Computed values

We ran DFT (PBE) on rhombohedral BiAlO3 and found that its volume of the unit cell (hexagonal axes, Z = 6) is 342.7 Å³.

When orthorhombic ordered CsMg0.5Zn0.5AgS2 (C222) is calculated with HSE06 hybrid DFT, the volume of the unit cell (20 atoms) is 554.2 Å³.

When rhombohedral lanthanum(III) telluride (La2Te3) (R-3m) is calculated with DFT (PBE), the volume of the unit cell (hexagonal axes) is 639.5 Å³ and the number of atoms in the cell is 15.

We ran r2SCAN meta-GGA on monoclinic Cu2AlBS4 (C2) and found that its volume of the unit cell is 258.2 Å³ and its number of atoms in the cell is 16.

We ran DFT (PBEsol) on Fe3Mo (Pm-3n) and found that its volume of the unit cell is 96.81 Å³ and its number of atoms in the cell is 8.

When monoclinic HfZrSn4S8Se4 (Cm) is calculated with r2SCAN+D3(BJ), the volume of the unit cell is 857.8 Å³ and the number of formula units Z is 2.

When orthorhombic K2PbAs2 (Ibam) is calculated with r2SCAN meta-GGA, the volume of the unit cell (20 atoms) is 711.3 Å³.

We ran r2SCAN meta-GGA on Ba3Cu2In9 (Immm) and found that its volume of the unit cell (28 atoms) is 768.9 Å³ and its volume per atom is 27.46 Å³.

When tetragonal Mg5Bi2Te2 (P-4m2) is calculated with r2SCAN+rVV10, the volume of the unit cell is 287.0 Å³ and the number of formula units Z is 1.

We ran r2SCAN meta-GGA on tetragonal TlNp2O6 (P4bm) and found that its volume of the unit cell is 310.9 Å³, its number of atoms in the cell is 18 and its volume per atom is 17.27 Å³.

We ran r2SCAN+rVV10 on monoclinic C10H11N3O2S (Cc) and found that its volume of the unit cell is 1042 Å³ and its number of formula units Z is 4.

When tetragonal ordered Ge0.125Si0.875 (P-4m2) is calculated with GFN1-xTB (tight binding), the volume of the unit cell (8 atoms) is 177.9 Å³.

When Ag2OF (P-6m2) is calculated with r2SCAN meta-GGA, the volume of the unit cell is 57.08 Å³ and the number of formula units Z is 1.

We ran r2SCAN meta-GGA on rhombohedral LiTaO2 (R3m) and found that its volume of the unit cell (hexagonal axes) is 115.0 Å³, its number of atoms in the cell is 12 and its volume per atom is 9.580 Å³.

We ran r2SCAN meta-GGA on tetragonal RbFe12Co14Ga4 (P4/mmm) and found that its volume of the unit cell is 421.6 Å³ and its number of atoms in the cell is 31.

We ran HSEsol on orthorhombic CaVS3 (Pnma) and found that its volume of the unit cell is 369.4 Å³ and its number of formula units Z is 4.